Computed values

| Formula | Space group | Functional | Energy above hull [meV/atom] | Cohesive energy [eV/atom] | States at Fermi level [per eV per atom] | Unenhanced Sommerfeld coefficient [mJ/(mol K²)] | Density [g/cm³] |
|---|---|---|---|---|---|---|---|
| ordered LaIn0.8Al0.2 | P4/mmm | DFT-r2SCAN | 34 | 3.87 | 0.40 | 1.88 | 6.47 |
| CuCr4Se8 | F-43m | DFT-r2SCAN | 22 | 3.61 | 0.42 | 12.7 | 5.59 |